Simulation summary

PET-OMat-S+D3(BJ) (machine-learned potential) run on Se3TeW2 (No. 11) finished: cell volume V (12 atoms) = 255.6 Å³, volume per atom = 21.30 Å³
Stillinger-Weber (force field) run on Hg2SSe (No. 156) finished: conventional cell volume = 425.1 Å³, number of atoms in the cell = 16
AM05 run on InOSr3 (No. 221) finished: unit cell volume (5 atoms) = 138.6 Å³
DFT (PBEsol) run on Br3CsZn (No. 12) finished: volume of the conventional unit cell = 700.2 Å³, number of atoms in the cell = 20
r2SCANh run on MgNbO3 (P-1) finished: unit cell volume (10 atoms) = 109.9 Å³, volume per atom = 10.99 Å³
RPBE run on Na2S6Sn2Zn (No. 43) finished: cell volume = 2500 Å³, number of atoms in the cell = 88
rev-vdW-DF2 run on Br2I2Ti (No. 65) finished: conventional cell volume = 319.1 Å³, number of formula units Z = 2, volume per atom = 31.91 Å³
PET-OMat-S (machine-learned potential) run on Bi2SSr4 (No. 139) finished: unit cell volume (14 atoms) = 539.8 Å³, volume per atom = 38.56 Å³
HSE06 hybrid DFT run on Rb2Te7Tl12 (No. 147) finished: unit cell volume = 809.3 Å³, number of atoms in the cell = 21
DFT (PBEsol) run on S4Sm3 (No. 220) finished: cell volume V (Z = 4) = 589.7 Å³
r2SCAN meta-GGA run on C15 LaMg2 (No. 227) finished: unit cell volume = 679.4 Å³, number of formula units Z = 8
r2SCAN+rVV10 run on AgIrS2 (No. 166) finished: volume of the conventional unit cell (hexagonal axes) = 232.3 Å³, number of formula units Z = 3